{"compound": "Ga3Al2As2Sb3", "space_group": "I-4m2, no. 119", "method": "MACE-MPA-0 (machine-learned potential)", "cell volume [Å³]": 543.5, "number of atoms in the cell": 20}
{"compound": "Sc4RhCo2Hg", "space_group": "R-3m", "method": "HSE", "remark": "doubtful", "cell volume (hexagonal axes) [Å³]": 432.9, "number of atoms in the cell": 24}
{"compound": "Hf5Au4Al", "space_group": "P4/n, no. 85", "method": "GGA-PBE", "cell volume (Z = 2) [Å³]": 391.6}
{"compound": "Lu2O3", "space_group": "R-3c, no. 167", "method": "r²SCAN", "cell volume (hexagonal axes, 30 atoms) [Å³]": 407.7, "volume per atom [Å³]": 13.59}
{"compound": "NbPdGa", "space_group": "P63/mmc", "method": "HSE", "cell volume (Z = 2) [Å³]": 93.75}
{"compound": "TiO2(B)", "method": "GGA-PBE", "cell volume [Å³]": 293.4, "number of atoms in the cell": 24}
{"compound": "Li4Ti5Sb2Te5", "space_group": "R-3m, no. 166", "method": "r²SCAN", "cell volume (hexagonal axes, 48 atoms) [Å³]": 1098}
{"compound": "LiNb3O8", "space_group": "P21/c, no. 14", "method": "HSE", "cell volume (Z = 4) [Å³]": 549.6}
{"compound": "BaRuN3", "space_group": "Pmc21", "method": "GGA-PBEsol", "cell volume [Å³]": 176.9, "number of atoms in the cell": 10}
{"compound": "Cd2SSe", "space_group": "P3m1, no. 156", "method": "PET-OMAD-S (machine-learned potential)", "cell volume [Å³]": 105.6, "number of atoms in the cell": 4}
{"compound": "C8H7BrO2", "space_group": "P-1", "method": "rVV10", "cell volume [Å³]": 373.5, "number of atoms in the cell": 36}
{"compound": "AlB2-type NbB2", "method": "PET-OMAD-S (machine-learned potential)", "cell volume (3 atoms) [Å³]": 27.33, "volume per atom [Å³]": 9.111}
{"compound": "In6AsP5", "space_group": "P31m", "method": "HSE", "cell volume (Z = 1) [Å³]": 313.3}
{"compound": "RuAl2", "space_group": "P4/mmm, no. 123", "method": "PET-MAD-S 1.6 (machine-learned potential)", "cell volume (Z = 1) [Å³]": 49.93}
{"compound": "SrAl6HfO12", "space_group": "C2, no. 5", "method": "SevenNet-l3i5+D3(BJ) (machine-learned potential)", "cell volume [Å³]": 477.2, "number of formula units Z": 2}
{"compound": "monoclinic ZnAs2", "method": "B3LYP", "cell volume (Z = 8) [Å³]": 596.4}